r²SCAN gives ordered Hf0.5Zr0.5O2(100) [P4/nbm] (top layer 2 O, then HfZr) a filled surface states above valence top of 0.72 eV and a tensile surface stress averaged over directions of 3.9 N/m.